First-principles data

Within DFT-LDA, YTiRuAg (space group P4mm, no. 99) (fixed YScRuAg cell) is found to have a density of states within about 0.2 eV of the Fermi level of 0.868 states/eV per atom and a mean Fermi velocity of 3.080 10⁵ m/s.
La3Pt4Sn4 (space group Immm, no. 71) was studied in DFT (r2SCAN), where its states at the Fermi level per eV per atom of its element (La 5d) equals 0.86, its states at the Fermi level per eV per atom of its element (La 4f) equals 0.11, its states at the Fermi level per eV per atom of its element (Pt 5d) equals 0.18, its states at the Fermi level per eV per atom of its element (Sn 5s) equals 0.052 and its states at the Fermi level per eV per atom of its element (Sn 5p) equals 0.39.
Within DFT (r2SCAN), the (107) Co4Ru3 surface (space group I4/mmm, no. 139) is found to have a work function of 4.99 eV.
GdAg3P2S8 (space group C2/c, no. 15) was studied in DFT (r2SCAN), where its energy above hull equals 0.0 meV/atom, its cohesive energy equals 3.75 eV/atom and its density equals 4.23 g/cm³.
In substituting for Al (next to 1 As and 3 P) in Al3B2P4As (space group Cm) (1 in 21) was studied in DFT-LDA (remark: doubtful: it includes the strain energy of another functional's geometry), where its substitution energy equals 1.01 eV.
Hf2NiPdCu2In2 (space group P-4m2) was studied in DFT (r2SCAN), where its calculated band gap equals 0.00 eV.
Within DFT (r2SCAN), CaCu2P2 (space group I4/mmm, no. 139) is found to have a mean Bader charge (Ca) of 1.42 e, a mean Bader charge (Cu) of 0.17 e and a mean Bader charge (P) of -0.88 e.
Within DFT (r2SCAN), K3BiF6 (space group P21/c, no. 14) is found to have an energy above hull of 18 meV/atom, a cohesive energy of 3.85 eV/atom, a density of 3.80 g/cm³ and a formation energy with spin-orbit coupling of -2.783 eV/atom.
Within DFT (r2SCAN), Sr2CuReN4 (space group P21/m, no. 11) is found to have a mean electron effective mass of 0.59 m_e.
Within DFT (r2SCAN), SrCu9Si4 (space group I4/mcm, no. 140) is found to have an interband ε2 (0.5 eV) of 35, an interband ε2 (0.75 eV) of 43, an interband ε2 (1 eV) of 48, an interband ε2 (1.25 eV) of 38, an interband ε2 (1.5 eV) of 28 and an interband ε2 (2 eV) of 27.
W substituting for Mg in orthorhombic MgGeN2 (space group Pna21) (1 in 8) was studied in DFT (PBEsol) (remark: doubtful: two programs disagree under PBEsol), where its largest spin moment on one atom equals 0.732 μB.
Within r2SCAN with spin–orbit coupling, holes in cadmium selenate (CdSeO4) (space group Pmn21, no. 31) is found to have a Seebeck coefficient at 300 K (doping 1e+18 per cm³) of 784 μV/K, a Seebeck coefficient at 300 K (doping 1e+19 per cm³) of 586 μV/K, a Seebeck coefficient at 300 K (doping 1e+20 per cm³) of 390 μV/K and a Seebeck coefficient at 300 K (doping 1e+21 per cm³) of 210 μV/K.
Within r2SCAN+rVV10, LiGeSbTe3 (space group P3m1, no. 156) is found to have a net magnetic moment of 0.00 μB/atom.
TiVO4 (space group Cm, no. 8) (at a temperature of 300 K) was studied in r2SCAN+U, where its lattice thermal conductivity equals 13 W/(m K), its isotopically pure lattice thermal conductivity equals 13 W/(m K), its lattice thermal conductivity in 100 nm grains equals 8.6 W/(m K), its lattice thermal diffusivity equals 4.7 mm²/s, its isochoric heat capacity equals 2.69 MJ/(m³ K) and its heat capacity weighted anharmonic linewidth percent of frequency equals 2.2.
Within DFT (r2SCAN), SnHg4S2Te3 (space group Cm) is found to have a lowest optical phonon at the zone centre (negative if imaginary) of -84.32 cm⁻¹.
A substitutionally disordered alloy of CaRh0.5Cu1.5Si2 (space group I4/mmm, no. 139) was studied in DFT (r2SCAN), where its mean nearest neighbour distances (Cu–Si) equals 2.39 Å and its mean nearest neighbour distances (Rh–Si) equals 2.37 Å.
Within DFT (r2SCAN), Y3Fe8Ni (space group R-3m, no. 166) is found to have a bulk modulus of 110 GPa.
C3H8N2O (space group P21/c) was studied in r2SCAN+rVV10, where its hole mass (along b) equals 8.0 m_e and its hole mass (at 4° from the normal to the bc plane) equals 18 m_e.
Within SevenNet-0 (machine-learned potential), CdBe5S4Te2 (space group P3m1, no. 156) is found to have a lowest optical phonon at the zone centre (negative if imaginary) of 25.48 cm⁻¹.
half-Heusler NbFeBi (space group F-43m, no. 216) was studied in PET-OMat-S+D3(BJ) (machine-learned potential), where its lowest optical phonon at the zone centre (negative if imaginary) equals 186.1 cm⁻¹, its mean lattice thermal conductivity at 300 K equals 21.84 W/(m K) and its mean lattice thermal conductivity at 300 K with a single isotope of each element equals 21.87 W/(m K).
cubic ZnS (100) grown on kesterite Cu2ZnSnS4 (001), fit 2 was studied in r2SCAN+rVV10, where its work of separation equals 1.63 J/m², its shortest distance across equals 2.24 Å and its interface dipole equals -0.0114 eV.
Within DFT (PBEsol), the (11-20) In2Ga2P3As surface (space group P3m1, no. 156) (10.1 Å thin film) is found to have a surface ionization energy of 5.15 eV.
Within DFT (r2SCAN), HgCd3O4 (space group Pmn21, no. 31) is found to have a states at the Fermi level per eV per atom of its element (Hg 5d) of 0.005, a states at the Fermi level per eV per atom of its element (Cd 4d) of 0.002 and a states at the Fermi level per eV per atom of its element (O 2p) of 0.013.
Within DFT (r2SCAN), La5B4N9 (space group Pbcm, no. 57) is found to have an isochoric specific heat at 298 K of 0.345 J/(g K).
Cs2GeF2Br2Cl2 (space group Fmmm, no. 69) was studied in hybrid DFT (HSE06), where its volume equals 31.6 Å³/atom.
La2MoO6 (space group I41/acd, no. 142) was studied in DFT (r2SCAN), where its thermal pressure at 300 K (a) equals 3.1 MPa/K, its thermal pressure at 300 K (b) equals 3.1 MPa/K and its thermal pressure at 300 K (c) equals 3.1 MPa/K.
Within r2SCAN+rVV10, germanium(II) bromide (GeBr2) (space group P21/m, no. 11) is found to have a net magnetic moment of 0.00 μB/atom.
Within r2SCAN+rVV10, amorphous sodium aluminum silicon magnesium oxide (Al/(Na+Al+Si+Mg) = 0.31, Si/(Na+Al+Si+Mg) = 0.2, Mg/(Na+Al+Si+Mg) = 0.15) (remark: a learned potential made the glass; this method failed its lab check; its conductivities tend to be low) is found to have a Allen-Feldman thermal conductivity at 300 K of 0.936 W/(m K) and a thermal diffusivity at 300 K of 0.427 mm²/s.
Mo2RuPtSi2 (space group Pmc21, no. 26) (periodic 1/1 multilayer) was studied in DFT (r2SCAN), where its density of states within about 0.4 eV of the Fermi level equals 0.700 states/eV per atom.
Within r2SCAN with spin–orbit coupling, 1T'-molybdenum(IV) telluride (remark: The undoped crystal's own electrons and holes change the coefficient by 10 μV/K or more up to 10²⁰ per cm³ at 300 K, up to 10²¹ at 600 K and up to 10²¹ at 900 K, and the second set's often at heavier doping and lower temperature too. Those values, of which some even have their sign reversed, hang on the overlap, and on giving electrons and holes the same relaxation time. r2SCAN can close a real gap. HSE06 gives these bands no gap) is found to have a undoped Seebeck coefficient (third, 300 K) of 41 μV/K, a undoped Seebeck coefficient (third, 600 K) of 55 μV/K and a undoped Seebeck coefficient (third, 900 K) of 64 μV/K.
Within DFT (r2SCAN), double perovskite Ba2TmNbO6 is found to have a field gradient Vzz (Ba) of 0.00 ×10²¹ V/m², a field gradient Vzz (Tm) of 0.00 ×10²¹ V/m² and a field gradient Vzz (Nb) of 0.00 ×10²¹ V/m².
Within r2SCAN with spin–orbit coupling, GaCrRuO6 (space group P42nm) is found to have an orbital moments (spins along c, Cr) of -0.035 μB.